Simulation summary

PBEsol+D3(BJ) run on B1 zinc oxide, -1% uniaxial strain along [111] finished: calculated E_gap = 0.98 eV; vs experimental value: unstrained ZnO (phase not stated): band gap = 3.37 eV (bulk literature value)